{"formula": "Ta3C2", "sg": "#166", "xc": "r²SCAN", "Drude plasma energy ħΩ_p [eV]": 5.28, "r.m.s. Fermi speed [×10⁵ m/s]": 7.42, "resistivity–mean free path product (ρλ) [×10⁻¹⁶ Ω m²]": 13.3, "lowest free-carrier plasma energy [eV]": 4.50, "plasma frequency along the direction where it is highest [eV]": 6.56, "electrical resistivity times electron mean free path (ρ·λ) for transport along the best axis [×10⁻¹⁶ Ω m²]": 8.98}
{"formula": "CoCrS2", "sg": "#115", "xc": "r2SCAN+rVV10", "Drude plasma energy ħΩ_p [eV]": 1.87, "r.m.s. Fermi speed [×10⁵ m/s]": 3.16, "resistivity–mean free path product (ρλ) [×10⁻¹⁶ Ω m²]": 44.8, "lowest free-carrier plasma energy [eV]": 0.04, "plasma frequency along the direction where it is highest [eV]": 2.29, "electrical resistivity times electron mean free path (ρ·λ) for transport along the best axis [×10⁻¹⁶ Ω m²]": 29.9}
{"formula": "Y6RuGa2", "sg": "#189", "xc": "r²SCAN", "Drude plasma energy ħΩ_p [eV]": 2.02, "r.m.s. Fermi speed [×10⁵ m/s]": 2.00, "resistivity–mean free path product (ρλ) [×10⁻¹⁶ Ω m²]": 26.8, "lowest free-carrier plasma energy [eV]": 1.99, "plasma frequency along the direction where it is highest [eV]": 2.09, "electrical resistivity times electron mean free path (ρ·λ) for transport along the best axis [×10⁻¹⁶ Ω m²]": 26.7}
{"formula": "Hf10AuSn7", "sg": "#162", "xc": "r²SCAN", "Drude plasma energy ħΩ_p [eV]": 2.77, "r.m.s. Fermi speed [×10⁵ m/s]": 3.35, "resistivity–mean free path product (ρλ) [×10⁻¹⁶ Ω m²]": 23.6, "lowest free-carrier plasma energy [eV]": 1.89, "plasma frequency along the direction where it is highest [eV]": 3.98, "electrical resistivity times electron mean free path (ρ·λ) for transport along the best axis [×10⁻¹⁶ Ω m²]": 12.9}
{"formula": "Sr6MgIn5", "sg": "#71", "xc": "r²SCAN", "Drude plasma energy ħΩ_p [eV]": 3.85, "r.m.s. Fermi speed [×10⁵ m/s]": 6.26, "resistivity–mean free path product (ρλ) [×10⁻¹⁶ Ω m²]": 23.0, "lowest free-carrier plasma energy [eV]": 3.59, "plasma frequency along the direction where it is highest [eV]": 4.02, "electrical resistivity times electron mean free path (ρ·λ) for transport along the best axis [×10⁻¹⁶ Ω m²]": 21.1}
{"formula": "Y2CrAlC", "sg": "#123", "xc": "r²SCAN", "Drude plasma energy ħΩ_p [eV]": 2.36, "r.m.s. Fermi speed [×10⁵ m/s]": 3.62, "resistivity–mean free path product (ρλ) [×10⁻¹⁶ Ω m²]": 34.3, "lowest free-carrier plasma energy [eV]": 1.95, "plasma frequency along the direction where it is highest [eV]": 3.03, "electrical resistivity times electron mean free path (ρ·λ) for transport along the best axis [×10⁻¹⁶ Ω m²]": 22.2}
{"formula": "Ba2Au4Ge3Sb", "sg": "#115", "xc": "r²SCAN", "Drude plasma energy ħΩ_p [eV]": 4.12, "r.m.s. Fermi speed [×10⁵ m/s]": 6.04, "resistivity–mean free path product (ρλ) [×10⁻¹⁶ Ω m²]": 19.1, "lowest free-carrier plasma energy [eV]": 2.77, "plasma frequency along the direction where it is highest [eV]": 4.65, "electrical resistivity times electron mean free path (ρ·λ) for transport along the best axis [×10⁻¹⁶ Ω m²]": 15.0}
{"formula": "La2Pd2Zn15", "sg": "R-3m", "xc": "r²SCAN", "Drude plasma energy ħΩ_p [eV]": 3.71, "r.m.s. Fermi speed [×10⁵ m/s]": 4.94, "resistivity–mean free path product (ρλ) [×10⁻¹⁶ Ω m²]": 18.9, "lowest free-carrier plasma energy [eV]": 3.33, "plasma frequency along the direction where it is highest [eV]": 4.37, "electrical resistivity times electron mean free path (ρ·λ) for transport along the best axis [×10⁻¹⁶ Ω m²]": 14.3}
{"formula": "La3Sc7Pt4", "sg": "C2/m", "xc": "r²SCAN", "Drude plasma energy ħΩ_p [eV]": 2.02, "r.m.s. Fermi speed [×10⁵ m/s]": 1.88, "resistivity–mean free path product (ρλ) [×10⁻¹⁶ Ω m²]": 24.5, "lowest free-carrier plasma energy [eV]": 1.79, "plasma frequency along the direction where it is highest [eV]": 2.40, "electrical resistivity times electron mean free path (ρ·λ) for transport along the best axis [×10⁻¹⁶ Ω m²]": 18.3}
{"formula": "Rh7SnBi2Te2", "sg": "#12", "xc": "r²SCAN", "Drude plasma energy ħΩ_p [eV]": 3.82, "r.m.s. Fermi speed [×10⁵ m/s]": 4.59, "resistivity–mean free path product (ρλ) [×10⁻¹⁶ Ω m²]": 16.9, "lowest free-carrier plasma energy [eV]": 1.44, "plasma frequency along the direction where it is highest [eV]": 4.57, "electrical resistivity times electron mean free path (ρ·λ) for transport along the best axis [×10⁻¹⁶ Ω m²]": 11.5}
{"formula": "La2Pd4InSn3", "sg": "P-4m2", "xc": "r²SCAN", "Drude plasma energy ħΩ_p [eV]": 4.34, "r.m.s. Fermi speed [×10⁵ m/s]": 5.16, "resistivity–mean free path product (ρλ) [×10⁻¹⁶ Ω m²]": 14.9, "lowest free-carrier plasma energy [eV]": 3.57, "plasma frequency along the direction where it is highest [eV]": 4.68, "electrical resistivity times electron mean free path (ρ·λ) for transport along the best axis [×10⁻¹⁶ Ω m²]": 12.7}
{"formula": "Pd4Pt3Ga", "sg": "C2/m", "xc": "r²SCAN", "Drude plasma energy ħΩ_p [eV]": 4.76, "r.m.s. Fermi speed [×10⁵ m/s]": 3.38, "resistivity–mean free path product (ρλ) [×10⁻¹⁶ Ω m²]": 8.21, "lowest free-carrier plasma energy [eV]": 3.82, "plasma frequency along the direction where it is highest [eV]": 5.64, "electrical resistivity times electron mean free path (ρ·λ) for transport along the best axis [×10⁻¹⁶ Ω m²]": 5.92}
{"formula": "FeCoP4", "sg": "P2/m", "xc": "r²SCAN", "Drude plasma energy ħΩ_p [eV]": 2.20, "r.m.s. Fermi speed [×10⁵ m/s]": 4.37, "resistivity–mean free path product (ρλ) [×10⁻¹⁶ Ω m²]": 47.2, "lowest free-carrier plasma energy [eV]": 0.41, "plasma frequency along the direction where it is highest [eV]": 3.42, "electrical resistivity times electron mean free path (ρ·λ) for transport along the best axis [×10⁻¹⁶ Ω m²]": 19.6}
{"formula": "ErV6Sn6", "sg": "#191", "xc": "r²SCAN", "Drude plasma energy ħΩ_p [eV]": 1.92, "r.m.s. Fermi speed [×10⁵ m/s]": 3.10, "resistivity–mean free path product (ρλ) [×10⁻¹⁶ Ω m²]": 44.6, "lowest free-carrier plasma energy [eV]": 1.70, "plasma frequency along the direction where it is highest [eV]": 2.02, "electrical resistivity times electron mean free path (ρ·λ) for transport along the best axis [×10⁻¹⁶ Ω m²]": 41.4}
{"formula": "Sr2PtZnN", "sg": "#11", "xc": "r²SCAN", "Drude plasma energy ħΩ_p [eV]": 3.15, "r.m.s. Fermi speed [×10⁵ m/s]": 4.85, "resistivity–mean free path product (ρλ) [×10⁻¹⁶ Ω m²]": 28.2, "lowest free-carrier plasma energy [eV]": 1.42, "plasma frequency along the direction where it is highest [eV]": 4.85, "electrical resistivity times electron mean free path (ρ·λ) for transport along the best axis [×10⁻¹⁶ Ω m²]": 15.0}
{"formula": "Ba2MgAu4Sn3", "sg": "#115", "xc": "r²SCAN", "Drude plasma energy ħΩ_p [eV]": 4.19, "r.m.s. Fermi speed [×10⁵ m/s]": 6.68, "resistivity–mean free path product (ρλ) [×10⁻¹⁶ Ω m²]": 20.1, "lowest free-carrier plasma energy [eV]": 3.59, "plasma frequency along the direction where it is highest [eV]": 4.46, "electrical resistivity times electron mean free path (ρ·λ) for transport along the best axis [×10⁻¹⁶ Ω m²]": 17.6}